Zr-V-Ru compound Zr3VRu4 in No. 229 / HSE06 / volume of the conventional unit cell 261.4 Å³ / number of atoms in the cell 16
CeIrCoO6 (cerium iridium cobalt oxide) in No. 149 / r2SCAN / unit-cell volume 106.7 Å³ / number of atoms in the cell 9
chalcopyrite GaCuSe2 / PBEsol / conventional cell volume 344.4 Å³ / number of formula units Z 4 / volume per atom 21.52 Å³
Sr-Ca-Ga-Al compound SrCaGaAl in No. 38 / r2SCAN / cell volume V 241.0 Å³ / number of formula units Z 2 / volume per atom 30.13 Å³
K3ClI2 in No. 164 / PBEsol / unit cell volume (Z = 1) 228.3 Å³
InGa3P3Sb in Pm / HSE06 / unit cell volume 190.0 Å³ / number of atoms in the cell 8
IrRuMo4WTa in No. 25 / PET-OMat-S (machine-learned potential) / unit cell volume 126.4 Å³ / number of atoms in the cell 8
K3Sb7 in R3m / r²SCAN+rVV10 / unit cell volume (hexagonal axes, Z = 3) 1129 Å³